Calculations on CoUI6 (space group P-1) with r²SCAN+U+rVV10 yield an E_hull of 7 meV/atom and a crystal density of 5.53 g/cm³.

Calculations on CsRbCd2Sb2 (space group P-3m1) with r²SCAN+rVV10 yield an E_hull of 15 meV/atom, a cohesion energy of 2.15 eV per atom, a crystal density of 5.00 g/cm³ and an E_form (SOC) of -0.507 eV per atom.

Calculations on BaSO4 (space group Cmcm) with r²SCAN yield an E_hull of 46 meV/atom, a cohesion energy of 5.13 eV per atom and a crystal density of 3.80 g/cm³. Experimentally, BaSO4 (Pnma) has a cohesive energy of 2929 kJ/mol (298 K, enthalpy of atomisation at 298.15 K). Experimentally, BaSO4 (orthorhombic, Pnma) has a density of 4.5 g/cm³ (298 K).

Calculations on Cs3Au3Bi2 (space group R-3m) with r²SCAN+rVV10 yield an E_hull of 0.0 meV/atom, a cohesion energy of 2.81 eV per atom, a crystal density of 7.95 g/cm³ and an E_form (SOC) of -0.414 eV per atom.

With r²SCAN, we obtain for CsLuF4 (space group Cmcm) an E_hull of 35 meV/atom, a cohesion energy of 5.33 eV per atom and a crystal density of 4.99 g/cm³.

With r²SCAN+U+rVV10, we obtain for tungsten sulfide tetrachloride (space group P-1) an E_hull of 42 meV/atom and a crystal density of 3.86 g/cm³. Measurements on it find a density of 3.76 g/cm³ (single crystal, X-ray density, X-ray diffraction).

Calculations on Rb2InPuBr6 (space group P21/c) with r²SCAN+U yield an E_hull of 26 meV/atom and a crystal density of 4.29 g/cm³.

Calculations on CoCrS3 (space group P2_1/m) with r²SCAN yield an E_hull of 66 meV/atom, a cohesion energy of 4.14 eV per atom and a crystal density of 4.22 g/cm³.

Calculations on K2MoH7 (space group C2/c) with r²SCAN yield an E_hull of 4 meV/atom, a cohesion energy of 2.57 eV per atom and a crystal density of 2.74 g/cm³.

Calculations on Tl5SbSe4 (space group C2/m) with r²SCAN+rVV10 yield an E_hull of 34 meV/atom, a cohesion energy of 2.92 eV per atom, a crystal density of 8.06 g/cm³ and an E_form (SOC) of -0.334 eV per atom.